r2SCAN+rVV10, at 0 K, by one route gives TlCl3 in C2/m a spontaneous polarisation of 0.0 μC/cm².